DFT (r2SCAN) predicts that ZrSiAs2 (Pm, No. 6) has a nearest-neighbour Si–As distance of 2.34 Å and a nearest-neighbour Zr–Si distance of 2.81 Å.
r2SCAN+rVV10 predicts that SnSe3 (P21/m, No. 11) has a NN Se–Se separation of 2.22 Å and a nearest-neighbour Sn–Se distance of 2.80 Å.
r2SCAN+U gives MgMnV2O6 (Cm, No. 8) a nearest-neighbour V–O distance of 1.64 Å, a nearest-neighbour Mg–O distance of 1.96 Å and a nearest-neighbour Mn–O distance of 1.98 Å.
DFT (r2SCAN) predicts that CsCO3 (P21/c) has a nearest-neighbour C–O distance of 1.24 Å and a nearest-neighbour Cs–O distance of 3.05 Å.
DFT (r2SCAN) gives ZrNiIrSn (F-43m, No. 216) a nearest-neighbour Ni–Sn distance of 2.78 Å, a nearest-neighbour Zr–Ir distance of 2.78 Å and a nearest-neighbour Zr–Ni distance of 2.78 Å.
DFT (r2SCAN) gives Cu2InSeS2 (Cc) a nearest-neighbour Cu–S distance of 2.27 Å, a nearest-neighbour Cu–Se distance of 2.44 Å and a nearest-neighbour In–S distance of 2.47 Å.
DFT (r2SCAN) predicts that BaSrCmNbO6 (P-1) has a nearest-neighbour Nb–O distance of 1.99 Å, a nearest-neighbour distance d(Cm–O) of 2.31 Å, a nearest-neighbour Sr–O distance of 2.55 Å and a nearest-neighbour Ba–O distance of 2.68 Å.
DFT (r2SCAN) predicts that Gd(HF)(BF4)2F (P21/m, No. 11) has a nearest-neighbour H–F distance of 0.96 Å, a nearest-neighbour B–F distance of 1.36 Å and a nearest-neighbour Gd–F distance of 2.19 Å.
DFT (r2SCAN) predicts that CaLa2Ru (P21/m, No. 11) has a nearest-neighbour La–Ru distance of 2.75 Å and a NN Ca–Ca separation of 3.86 Å.
r2SCAN+rVV10 gives K3Ce3InS8 (R-3m, No. 166) a nearest-neighbour In–S distance of 2.69 Å, a nearest-neighbour Ce–S distance of 2.81 Å and a nearest-neighbour K–S distance of 3.19 Å.
r2SCAN+rVV10 predicts that PtGeSe4 (C2/m) has a nearest-neighbour Pt–Se distance of 2.50 Å and a nearest-neighbour Ge–Se distance of 2.53 Å.
DFT (r2SCAN) predicts that Sc2Ni2Pt (P4/mbm) has a NN Ni–Ni separation of 2.31 Å, a nearest-neighbour Sc–Ni distance of 2.54 Å and a nearest-neighbour Ni–Pt distance of 2.67 Å.
r2SCAN+U+rVV10 gives TlBiVBr6 (P-31c, No. 163) a nearest-neighbour V–Br distance of 2.66 Å, a nearest-neighbour Bi–Br distance of 2.87 Å and a nearest-neighbour Tl–Br distance of 3.25 Å.
DFT (r2SCAN) predicts that Sr2ZnGaN (P21/m, No. 11) has a nearest-neighbour Zn–N distance of 1.92 Å, a nearest-neighbour Sr–N distance of 2.55 Å and a nearest-neighbour Zn–Ga distance of 2.56 Å.
DFT (r2SCAN) gives LaGa2Ge2 (I4/mmm, No. 139) a NN Ga–Ga separation of 2.49 Å, a nearest-neighbour Ga–Ge distance of 2.62 Å and a nearest-neighbour La–Ge distance of 3.33 Å.
DFT (r2SCAN) predicts that V2PtSi2 (P4/mbm, No. 127) has a NN Si–Si separation of 2.30 Å, a nearest-neighbour Pt–Si distance of 2.38 Å and a nearest-neighbour V–Si distance of 2.57 Å.
r2SCAN+rVV10 predicts that Ba5SrSb4 (C2/m) has a nearest-neighbour Ba–Sb distance of 3.40 Å and a nearest-neighbour Sr–Sb distance of 3.53 Å.
r2SCAN+rVV10 predicts that TlGa3I8 (C2/m, No. 12) has a nearest-neighbour Ga–I distance of 2.54 Å and a nearest-neighbour Tl–I distance of 3.54 Å.
DFT (r2SCAN) predicts that ScCoNiP2 (I-4m2, No. 119) has a NN P–P separation of 2.21 Å, a nearest-neighbour Co–P distance of 2.22 Å, a nearest-neighbour Ni–P distance of 2.22 Å and a nearest-neighbour Sc–P distance of 2.84 Å.
r2SCAN+rVV10 gives Cs3NdAc2Te6 (C2/m, No. 12) a nearest-neighbour Nd–Te distance of 3.22 Å, a nearest-neighbour Ac–Te distance of 3.33 Å and a nearest-neighbour Cs–Te distance of 3.80 Å.
DFT (r2SCAN) gives Rb2CeU3O12 (R-3m, No. 166) a nearest-neighbour U–O distance of 2.01 Å, a nearest-neighbour Ce–O distance of 2.24 Å and a nearest-neighbour Rb–O distance of 3.10 Å.
DFT (r2SCAN) gives L10 PdCd a nearest-neighbour Pd–Cd distance of 2.82 Å.
DFT (r2SCAN) gives TbHSe (P-6m2) a nearest-neighbour Tb–H distance of 2.22 Å and a nearest-neighbour Tb–Se distance of 2.96 Å.
r2SCAN+rVV10 gives Au3Ge2Bi2 (C2/m, No. 12) a nearest-neighbour Au–Ge distance of 2.61 Å and a nearest-neighbour Au–Bi distance of 2.84 Å.
r2SCAN+rVV10 gives Ta2CTe2 (P-3m1, No. 164) a nearest-neighbour Ta–C distance of 2.26 Å and a nearest-neighbour Ta–Te distance of 2.81 Å.
DFT (r2SCAN) gives ScMg2Au8 (C2/m, No. 12) a nearest-neighbour Mg–Au distance of 2.79 Å, a NN Au–Au separation of 2.85 Å and a nearest-neighbour Sc–Au distance of 2.88 Å.
DFT (r2SCAN) predicts that ordered ZnTe0.25Se0.5S0.25 (I-42m, No. 121) has a nearest-neighbour Zn–S distance of 2.35 Å, a nearest-neighbour Zn–Se distance of 2.47 Å and a nearest-neighbour Zn–Te distance of 2.61 Å.
r2SCAN+rVV10 predicts that ordered K0.25Li0.75CaCl3 (Im-3, No. 204) has a nearest-neighbour Li–Cl distance of 2.50 Å, a nearest-neighbour Ca–Cl distance of 2.71 Å and a nearest-neighbour K–Cl distance of 3.58 Å.
DFT (r2SCAN) gives Sc2HfAl9 (P4/mmm, No. 123) a nearest-neighbour Sc–Al distance of 2.87 Å, a NN Al–Al separation of 2.88 Å and a nearest-neighbour Hf–Al distance of 2.88 Å.
r2SCAN+rVV10 gives CsLiPaS3 (Cmcm, No. 63) a nearest-neighbour Li–S distance of 2.41 Å, a nearest-neighbour Pa–S distance of 2.75 Å and a nearest-neighbour Cs–S distance of 3.53 Å.
r2SCAN+U gives Ba3ZnPu2O9 (P-3m1, No. 164) a nearest-neighbour Pu–O distance of 2.09 Å, a nearest-neighbour Zn–O distance of 2.13 Å and a nearest-neighbour Ba–O distance of 2.91 Å.
DFT (r2SCAN) predicts that MnRh12Ir3 (P4/mmm) has a nearest-neighbour Rh–Ir distance of 2.68 Å, a NN Rh–Rh separation of 2.68 Å and a nearest-neighbour Mn–Rh distance of 2.69 Å.